We ran r2SCAN meta-GGA on CoAl2Cr3S8 (space group R3m) and found that its magnon bandwidth is 90 meV and its fastest magnon speed is 9.2 km/s. We ran r2SCAN meta-GGA on Cs2IrI2Cl4 (space group I4/mmm) and found that its magnon bandwidth is 132 meV. We ran r2SCAN meta-GGA on Sr2CoFeO6 (space group Cmmm) and found that its magnon bandwidth is 394 meV. When SrFe2Al9 (space group P6/mmm) is calculated with r2SCAN meta-GGA, the magnon bandwidth is 280 meV. When CrWO4 (space group Cmmm) is calculated with r2SCAN+U, the magnon bandwidth is 140 meV. When Sc2IrAl3 (space group P63/mmc) is calculated with r2SCAN meta-GGA, the magnon bandwidth is 205 meV.